First-principles data

| crystal | space group | case | experiment | method | result |
|---|---|---|---|---|---|
| Ca2TaWN5 | Cmc21 | - | - | r2SCAN | energy above hull (E_hull) 62 meV/atom; cohesive energy 6.05 eV per atom; crystal density 7.09 g/cm3; formation energy per atom including spin-orbit coupling -1.145 eV per atom |
| Au7Ba2As | P-4m2 | - | - | r2SCAN | ε_2 at 0.5 eV excluding the intraband (Drude) term 52; ε_2 at 0.75 eV excluding the intraband (Drude) term 41; ε_2 at 1 eV excluding the intraband (Drude) term 25; ε_2 at 1.25 eV excluding the intraband (Drude) term 31; ε_2 at 1.5 eV excluding the intraband (Drude) term 30; ε_2 at 2 eV excluding the intraband (Drude) term 18 |
| Ga | Cmcm | treated as non-magnetic | Ga (orthorhombic, Cmce): density = 5.93 g/cm³ (298 K); Ga (pseudotetragonal, Cmce): cohesive energy = 64.9 kcal/mol (heat of sublimation) | r2SCAN | crystal density 5.78 g/cm3; cohesive energy 2.83 eV per atom; density of states at the Fermi energy 0.157 per eV per atom |
| ZnNiMoO9P2 | Pnma | - | - | r2SCAN+U | mean Bader charge on zinc atoms 1.46 e; mean Bader charge on nickel atoms 1.39 e; mean Bader charge on molybdenum atoms 2.42 e; mean Bader charge on phosphorus atoms 3.89 e; mean Bader charge on oxygen atoms -1.45 e |